Simulation summary

TiO<sub>2</sub>(101) (rutile type)–Sb(0001) interface | r²SCAN+rVV10 (remark: this method failed a lab check: a work of adhesion's change between two substrates) | ideal work of separation (W<sub>sep</sub>) 0.30 J m⁻² | adhesion energy W<sub>ad</sub> (capped at twice the metal's surface energy) 0.30 J m⁻² | equilibrium wetting angle θ<sub>eq</sub> 90 degrees